Computed values

At the r2SCAN level, CaSc2S4 (Fd-3m) shows a S quadrupolar asymmetry parameter η_Q of 0.00, a modulus of the sulfur nuclear quadrupole coupling e²Qq/h of 3.10 MHz and a highest-frequency S NQR line of 1.55 MHz.